DFT results

With r2SCAN+rVV10, we obtain for RbAl$_{2}$Br$_{8}$ (#12) a field gradient Vzz (Rb) of 1.83 ×10²¹ V/m², a field gradient's asymmetry (Rb) of 0.88, a quadrupole coupling size (Rb) of 5.91 MHz, a highest NQR line (Rb) of 3.31 MHz, a field gradient Vzz (Al) of 1.66 ×10²¹ V/m² and a field gradient's asymmetry (Al) of 0.12.
Calculations on LaZn$_{3}$N$_{3}$ (#194) with DFT-r2SCAN yield a field gradient Vzz (La) of -8.42 ×10²¹ V/m², a field gradient's asymmetry (La) of 0.00, a quadrupole coupling size (La) of 41.9 MHz and a highest NQR line (La) of 8.99 MHz.
With DFT-r2SCAN, we obtain for Sr$_{2}$Rh$_{3}$Sn (#166) a field gradient Vzz (Sr) of 1.47 ×10²¹ V/m², a field gradient's asymmetry (Sr) of 0.00, a quadrupole coupling size (Sr) of 10.9 MHz, a highest NQR line (Sr) of 1.81 MHz, a field gradient Vzz (Rh) of -6.65 ×10²¹ V/m² and a field gradient's asymmetry (Rh) of 0.28.
Calculations on TlHgAsS$_{3}$ (#64) with r2SCAN+rVV10 yield a field gradient Vzz (Tl) of 10.9 ×10²¹ V/m², a field gradient's asymmetry (Tl) of 0.81, a field gradient Vzz (As) of -19.0 ×10²¹ V/m², a field gradient's asymmetry (As) of 0.09, a quadrupole coupling size (As) of 143 MHz and a highest NQR line (As) of 71.7 MHz.
With DFT-r2SCAN, we obtain for Li2ZrTeO6 (R3) a field gradient Vzz (Zr) of -1.31 ×10²¹ V/m², a field gradient's asymmetry (Zr) of 0.00, a quadrupole coupling size (Zr) of 5.56 MHz, a highest NQR line (Zr) of 1.67 MHz, a field gradient Vzz (Te) of -0.60 ×10²¹ V/m² and a field gradient's asymmetry (Te) of 0.00.
Calculations on K$_{2}$Tl$_{3}$AgBr$_{6}$ (#12) with r2SCAN+rVV10 yield a field gradient Vzz (K) of 0.44 ×10²¹ V/m², a field gradient's asymmetry (K) of 0.71, a quadrupole coupling size (K) of 0.637 MHz, a highest NQR line (K) of 0.344 MHz, a field gradient Vzz (Ag) of 4.07 ×10²¹ V/m² and a field gradient's asymmetry (Ag) of 0.09.
With DFT-r2SCAN, we obtain for BaAgRhF$_{6}$ (#149) a field gradient Vzz (Rh) of -0.86 ×10²¹ V/m², a field gradient's asymmetry (Rh) of 0.00, a field gradient Vzz (F) of 13.2 ×10²¹ V/m² and a field gradient's asymmetry (F) of 0.32.
Calculations on TaNbW (#63) with DFT-r2SCAN yield a field gradient Vzz (Ta) of 2.02 ×10²¹ V/m², a field gradient's asymmetry (Ta) of 0.13, a quadrupole coupling size (Ta) of 155 MHz, a highest NQR line (Ta) of 33.2 MHz, a field gradient Vzz (Nb) of -0.64 ×10²¹ V/m² and a field gradient's asymmetry (Nb) of 0.47.
Calculations on MnCo$_{2}$GaN (#123) with DFT-r2SCAN yield a field gradient Vzz (N) of -1.75 ×10²¹ V/m², a field gradient's asymmetry (N) of 0.00, a quadrupole coupling size (N) of 0.865 MHz and a highest NQR line (N) of 0.649 MHz.
Calculations on CaMgPdGa$_{2}$ (#44) with DFT-r2SCAN yield a field gradient Vzz (Ca) of 2.14 ×10²¹ V/m², a field gradient's asymmetry (Ca) of 0.24, a quadrupole coupling size (Ca) of 2.11 MHz, a highest NQR line (Ca) of 0.449 MHz, a field gradient Vzz (Mg) of -0.36 ×10²¹ V/m² and a field gradient's asymmetry (Mg) of 0.81.
Calculations on CuS$_{2}$F (#20) with r2SCAN+rVV10 yield a field gradient Vzz (Cu) of -1.05 ×10²¹ V/m², a field gradient's asymmetry (Cu) of 0.53, a quadrupole coupling size (Cu) of 5.57 MHz, a highest NQR line (Cu) of 2.92 MHz, a field gradient Vzz (S) of 11.6 ×10²¹ V/m² and a field gradient's asymmetry (S) of 0.42.
With DFT-r2SCAN, we obtain for BaAg$_{2}$Si$_{2}$ (#129) a field gradient Vzz (Ba) of 2.74 ×10²¹ V/m², a field gradient's asymmetry (Ba) of 0.00, a quadrupole coupling size (Ba) of 15.6 MHz and a highest NQR line (Ba) of 7.81 MHz.
With r2SCAN+U, we obtain for Ba$_{2}$Sr$_{6}$MnTi$_{7}$O$_{24}$ (#35) a field gradient Vzz (Ba) of 1.68 ×10²¹ V/m², a field gradient's asymmetry (Ba) of 0.60, a quadrupole coupling size (Ba) of 9.59 MHz, a highest NQR line (Ba) of 5.08 MHz, a field gradient Vzz (Mn) of -0.22 ×10²¹ V/m² and a field gradient's asymmetry (Mn) of 0.71.
With DFT-r2SCAN, we obtain for Pt$_{3}$Si (#127) a field gradient Vzz (Si) of 4.77 ×10²¹ V/m² and a field gradient's asymmetry (Si) of 0.48.
With r2SCAN+rVV10, we obtain for NiV$_{2}$Se$_{4}$S$_{2}$ (#12) a field gradient Vzz (Ni) of -7.32 ×10²¹ V/m², a field gradient's asymmetry (Ni) of 0.32, a quadrupole coupling size (Ni) of 28.7 MHz, a highest NQR line (Ni) of 14.6 MHz, a field gradient Vzz (V) of 2.33 ×10²¹ V/m² and a field gradient's asymmetry (V) of 0.51.
Calculations on RbTl$_{3}$Cl$_{4}$ (#65) with r2SCAN+rVV10 yield a field gradient Vzz (Rb) of 0.30 ×10²¹ V/m², a field gradient's asymmetry (Rb) of 0.74, a quadrupole coupling size (Rb) of 0.958 MHz and a highest NQR line (Rb) of 0.521 MHz.
With r2SCAN+rVV10, we obtain for C$_{4}$H$_{7}$I$_{2}$NS$_{2}$ (#9) a field gradient Vzz (N) of -7.19 ×10²¹ V/m², a field gradient's asymmetry (N) of 0.12, a quadrupole coupling size (N) of 3.55 MHz and a highest NQR line (N) of 2.77 MHz.
Calculations on AlAsBr6 (C2/m) with r2SCAN+rVV10 yield a field gradient Vzz (Al) of -1.70 ×10²¹ V/m², a field gradient's asymmetry (Al) of 0.22, a quadrupole coupling size (Al) of 6.04 MHz, a highest NQR line (Al) of 1.79 MHz, a field gradient Vzz (As) of 17.2 ×10²¹ V/m² and a field gradient's asymmetry (As) of 0.80.
Calculations on NiAl2Cl8 (C2/c) with r2SCAN+U+rVV10 yield a field gradient Vzz (Ni) of -1.17 ×10²¹ V/m², a field gradient's asymmetry (Ni) of 0.08, a quadrupole coupling size (Ni) of 4.60 MHz, a highest NQR line (Ni) of 2.30 MHz, a field gradient Vzz (Al) of -1.75 ×10²¹ V/m² and a field gradient's asymmetry (Al) of 0.60.
With DFT-r2SCAN, we obtain for Sc$_{3}$ZrAu$_{4}$ (#166) a field gradient Vzz (Zr) of -1.19 ×10²¹ V/m², a field gradient's asymmetry (Zr) of 0.00, a quadrupole coupling size (Zr) of 5.08 MHz and a highest NQR line (Zr) of 1.52 MHz.
With DFT-r2SCAN, we obtain for Y$_{6}$CoIn$_{2}$ (#44) a field gradient Vzz (In) of 14.2 ×10²¹ V/m², a field gradient's asymmetry (In) of 0.04, a quadrupole coupling size (In) of 265 MHz and a highest NQR line (In) of 44.2 MHz.
Calculations on YPd$_{2}$Ga$_{2}$ (#139) with DFT-r2SCAN yield a field gradient Vzz (Y) of 7.45 ×10²¹ V/m², a field gradient's asymmetry (Y) of 0.00, a field gradient Vzz (Pd) of -2.73 ×10²¹ V/m², a field gradient's asymmetry (Pd) of 0.00, a quadrupole coupling size (Pd) of 43.5 MHz and a highest NQR line (Pd) of 13.0 MHz.
Calculations on Hf$_{3}$MnIr$_{2}$ (#65) with DFT-r2SCAN yield a field gradient Vzz (Mn) of -1.19 ×10²¹ V/m², a field gradient's asymmetry (Mn) of 0.02, a quadrupole coupling size (Mn) of 9.50 MHz and a highest NQR line (Mn) of 2.85 MHz.
With DFT-r2SCAN, we obtain for LiAcW$_{2}$O$_{8}$ (#2) a field gradient Vzz (Li) of -0.22 ×10²¹ V/m², a field gradient's asymmetry (Li) of 0.76, a quadrupole coupling size (Li) of 0.216 MHz, a highest NQR line (Li) of 0.118 MHz, a field gradient Vzz (Ac) of 18.9 ×10²¹ V/m² and a field gradient's asymmetry (Ac) of 0.53.